{"compound": "Li3Cr3CoO8", "space_group": "#12", "method": "PBE+U", "unit-cell volume [Å³]": 288.0, "number of atoms in the cell": 30}
{"compound": "Mg2Ir", "space_group": "I4/mmm", "method": "rev-vdW-DF2", "unit-cell volume (Z = 2) [Å³]": 99.48, "volume per atom [Å³]": 16.58}
{"compound": "titanium(III) nitride", "method": "DFT (PBEsol)", "unit-cell volume (8 atoms) [Å³]": 74.64, "volume per atom [Å³]": 9.331}
{"compound": "magnesium tetraphosphide", "space_group": "#14", "method": "DFT (r2SCAN)", "unit-cell volume (10 atoms) [Å³]": 197.4, "volume per atom [Å³]": 19.74}
{"compound": "IrRuNi6Si8", "space_group": "Pm", "method": "MACE-MPA-0 (machine-learned potential)", "unit-cell volume [Å³]": 202.7, "number of atoms in the cell": 16, "volume per atom [Å³]": 12.67}
{"compound": "TeO2H2", "space_group": "#123", "method": "rev-vdW-DF2", "remark": "doubtful: two programs disagree under rev-vdW-DF2", "unit-cell volume (Z = 1) [Å³]": 114.5, "volume per atom [Å³]": 22.90}
{"compound": "Y4AsSbBi2", "space_group": "#10", "method": "DFT (r2SCAN)", "unit-cell volume [Å³]": 234.9, "number of formula units Z": 1}
{"compound": "CoRu", "space_group": "P-3m1", "method": "PET-OMat-S (machine-learned potential)", "unit-cell volume [Å³]": 150.6, "number of formula units Z": 6}
{"compound": "KSbTe2", "space_group": "#99", "method": "hybrid DFT (HSE06)", "unit-cell volume [Å³]": 158.2, "number of formula units Z": 1}
{"compound": "Bi2ThO4Se", "space_group": "#123", "method": "DFT (r2SCAN)", "unit-cell volume (Z = 1) [Å³]": 138.6}
{"compound": "Mg3P2", "space_group": "P-3m1", "method": "DFT (PBEsol)", "unit-cell volume (5 atoms) [Å³]": 96.02}
{"compound": "wurtzite mercury(II) sulfide", "method": "DFT (PBEsol)", "unit-cell volume (4 atoms) [Å³]": 103.9, "volume per atom [Å³]": 25.98}
{"compound": "L12 Fe3Ga", "method": "DFT (r2SCAN)", "unit-cell volume (4 atoms) [Å³]": 48.28, "volume per atom [Å³]": 12.07}
{"compound": "Li3Y4Ir2I6", "space_group": "Pm", "method": "r2SCAN+rVV10", "unit-cell volume [Å³]": 424.2, "number of formula units Z": 1}
{"compound": "Sn3Se2S4", "space_group": "#2", "method": "PET-OMat-S+D3(BJ) (machine-learned potential)", "unit-cell volume [Å³]": 214.1, "number of formula units Z": 1, "volume per atom [Å³]": 23.79}
{"compound": "Hg4STe3", "space_group": "Fmm2", "method": "Stillinger-Weber (force field)", "unit-cell volume [Å³]": 1002, "number of formula units Z": 4, "volume per atom [Å³]": 31.33}
{"compound": "LiB3O4F2", "space_group": "P-4", "method": "rev-vdW-DF2", "unit-cell volume (Z = 1) [Å³]": 105.5, "volume per atom [Å³]": 10.55}
{"compound": "Pb4Bi", "space_group": "#164", "method": "BEEF-vdW", "unit-cell volume (5 atoms) [Å³]": 166.4, "volume per atom [Å³]": 33.27}
{"compound": "YSc3In2N6", "space_group": "#12", "method": "PET-OMat-S (machine-learned potential)", "unit-cell volume (24 atoms) [Å³]": 302.9}
{"compound": "B19 TiPd", "space_group": "#51", "method": "MS2", "unit-cell volume (Z = 2) [Å³]": 61.16, "volume per atom [Å³]": 15.29}
{"compound": "NdCr2AsO", "space_group": "#141", "method": "DFT (r2SCAN)", "unit-cell volume [Å³]": 691.6, "number of formula units Z": 8}
{"compound": "Al2BiSbTe4", "space_group": "#10", "method": "DFT (PBEsol)", "unit-cell volume [Å³]": 217.0, "number of formula units Z": 1}
{"compound": "copper(II) aluminate", "space_group": "#227", "method": "DFT (r2SCAN)", "unit-cell volume (Z = 8) [Å³]": 527.5}
{"compound": "VNi", "space_group": "#51", "method": "DFT (r2SCAN)", "unit-cell volume (Z = 6) [Å³]": 139.0}
{"compound": "In2Te5", "space_group": "I4/m", "method": "DFT-LDA", "unit-cell volume [Å³]": 459.7, "number of formula units Z": 2}
{"compound": "K2TlPuBr6", "space_group": "#14", "method": "r2SCAN+U", "unit-cell volume [Å³]": 746.6, "number of formula units Z": 2}
{"compound": "cubic perovskite strontium zirconium oxide", "method": "MACE-MPA-0 (machine-learned potential)", "unit-cell volume (5 atoms) [Å³]": 73.90}
{"compound": "Hf3P2S3", "space_group": "#10", "method": "r2SCAN+rVV10", "unit-cell volume (Z = 4) [Å³]": 687.0}
{"compound": "HfTi2C2", "space_group": "R-3m", "method": "DFT (r2SCAN)", "unit-cell volume (hexagonal axes, Z = 3) [Å³]": 197.2}
{"compound": "Ca2RhPt3", "space_group": "#166", "method": "MACE-MPA-0 (machine-learned potential)", "unit-cell volume (hexagonal axes) [Å³]": 336.8, "number of formula units Z": 3}
{"compound": "LaAuCd", "space_group": "#189", "method": "DFT (PBEsol)", "unit-cell volume (9 atoms) [Å³]": 218.3}
{"compound": "UPdAs2", "space_group": "#129", "method": "PET-OMat-S (machine-learned potential)", "unit-cell volume [Å³]": 151.8, "number of formula units Z": 2}